1. K2MoO3S (100) surface (C2/m), outermost layer K, subsurface O, from the bulk band edges: r²SCAN surface electron affinity (EA) 0.91 eV
2. V3PtN (Pm-3m): r²SCAN (remark: metallic, and in good metals electrons carry most of the heat) Wiedemann–Franz electronic thermal conductivity at 300 K 18 W m-1 K-1, Pugh's ratio B/G 1.56, speed of longitudinal sound waves 6.53 km s⁻¹, v_t 3.84 km s⁻¹, mean sound velocity v_m 4.26 km s⁻¹, Debye characteristic temperature 550 K, minimum lattice thermal conductivity κ_min 1.5 W m-1 K-1